Computed values

PET-OMat-S (machine-learned potential) run on orthorhombic Ga4AlB3As8 [Pmm2] finished: unit cell volume (Z = 1) = 316.5 Å³
r2SCAN+rVV10 run on Ga2Te3 [Cc] finished: unit-cell volume (20 atoms) = 623.4 Å³
DFT (PBE) run on LiRhPtBi [F-43m] finished: cell volume = 273.1 Å³, number of atoms in the cell = 16
r2SCAN meta-GGA run on HfNbSb [I4/mmm] finished: unit-cell volume = 250.6 Å³, number of formula units Z = 4
r2SCAN meta-GGA run on tetragonal Ru2Si [I4/mmm] finished: cell volume V (6 atoms) = 77.04 Å³
MACE-MPA-0 (machine-learned potential) run on rhombohedral NaAsF6 [R-3] finished: unit cell volume (hexagonal axes) = 338.1 Å³, number of formula units Z = 3
r2SCAN meta-GGA run on rhombohedral Ge3Te4 [R-3m] finished: cell volume (hexagonal axes) = 588.8 Å³, number of formula units Z = 3, volume per atom = 28.04 Å³
rigid-ion Morse (force field) run on CaSc2Si2O8 [P-3c1] finished: cell volume V (26 atoms) = 382.1 Å³
PBE+SOC run on cubic ZrN finished: conventional cell volume = 97.65 Å³, number of formula units Z = 4
r2SCAN meta-GGA run on KWSbO6 [Ima2] finished: conventional cell volume = 547.6 Å³, number of formula units Z = 4
optPBE-vdW run on tetragonal CsKTeBr4I2 [I-4m2] finished: cell volume = 716.4 Å³, number of formula units Z = 2
DFT (PBEsol) run on trigonal NaLiZnO2 [P3m1] finished: volume of the conventional unit cell = 54.00 Å³, number of atoms in the cell = 5